Calculated properties

cubic Zn3Cr4PaO12 [Im-3, no. 204] by r2SCAN+U => g(E_F) 0.35 per eV per atom
In12Bi3Sb [P4/mmm] by r2SCAN+rVV10 => g(E_F) 0.48 per eV per atom
tetragonal CaY2Ir2 [P4/mbm, no. 127] by r2SCAN meta-GGA => g(E_F) 0.50 per eV per atom
orthorhombic La7Fe2Bi3 [Cmmm, no. 65] by r2SCAN+rVV10 => g(E_F) 0.50 per eV per atom
La3RhSe2 [I4/mmm] by r2SCAN+rVV10 => g(E_F) 0.67 per eV per atom
CaAg8Zn2 [C2/m] by r2SCAN meta-GGA => g(E_F) 0.25 per eV per atom
orthorhombic Ta2Nb10RuAu3 [Pmmm, no. 47] by r2SCAN meta-GGA => g(E_F) 1.14 per eV per atom
orthorhombic LaPt3B [Imma, no. 74] by r2SCAN meta-GGA => g(E_F) 0.57 per eV per atom
monoclinic Ca2La3Pd4 [P2_1/c, no. 14] by r2SCAN meta-GGA => g(E_F) 0.64 per eV per atom
orthorhombic YRhGa2 [Cmcm, no. 63] by r2SCAN meta-GGA => g(E_F) 0.64 per eV per atom
Tl3CuTe2Se6 [C2/m] by r2SCAN+rVV10 => g(E_F) 0.055 per eV per atom
tetragonal YMnRuC2 [I-4m2, no. 119] by r2SCAN meta-GGA => g(E_F) 0.41 per eV per atom
rhombohedral Y3Rh8Cu [R3m, no. 160] by r2SCAN meta-GGA => g(E_F) 0.65 per eV per atom
Mg5In2Al [I4/mmm] by r2SCAN meta-GGA => g(E_F) 0.39 per eV per atom
orthorhombic iridium monoboride [Cmcm, no. 63] by r2SCAN meta-GGA => g(E_F) 0.11 per eV per atom
YMg3Rh [P21/m] by r2SCAN meta-GGA => g(E_F) 0.43 per eV per atom
MgAg3Au4 [I4/mmm] by r2SCAN meta-GGA => g(E_F) 0.27 per eV per atom
Ni3Sb2Te2 [C2/m] by r2SCAN meta-GGA => g(E_F) 0.55 per eV per atom
hexagonal LaCo3Ge2 [P6_3/mmc, no. 194] by r2SCAN meta-GGA => g(E_F) 0.91 per eV per atom
hexagonal La6RuIn2 [P-62m, no. 189] by r2SCAN meta-GGA => g(E_F) 1.15 per eV per atom
orthorhombic Sr2InSn6 [Immm, no. 71] by r2SCAN meta-GGA => g(E_F) 0.38 per eV per atom
monoclinic Ag2ScSn3Te6 [C2/m, no. 12] by r2SCAN+rVV10 => g(E_F) 0.25 per eV per atom
ScNiC2 [P4/nmm] by r2SCAN meta-GGA => g(E_F) 0.42 per eV per atom
orthorhombic ThCu5In [Pnma, no. 62] by r2SCAN meta-GGA => g(E_F) 0.36 per eV per atom